{"formula": "MnTcO3", "sg": "C2/c", "xc": "r2SCAN+U", "density [g/cm³]": 5.50, "energy above competing phases [meV/atom]": 85}
{"formula": "Si₂ON₂ (disilicon dinitride oxide)", "sg": "Cmc2₁, #36", "xc": "r2SCAN meta-GGA", "density [g/cm³]": 2.80, "energy above competing phases [meV/atom]": -26, "cohesive energy [eV/atom]": 6.18, "observed": "density 2.81 g/cm³ (orthorhombic, theoretical density)"}
{"formula": "Ge2 Os1 S2", "sg": "P2₁/c, #14", "xc": "r2SCAN meta-GGA", "density [g/cm³]": 7.70, "energy above competing phases [meV/atom]": 97, "cohesive energy [eV/atom]": 4.57}
{"formula": "Cl1 F3 Rb1 Sb1", "sg": "I4̄2m, #121", "xc": "r2SCAN meta-GGA", "density [g/cm³]": 3.80, "energy above competing phases [meV/atom]": -3, "cohesive energy [eV/atom]": 3.65}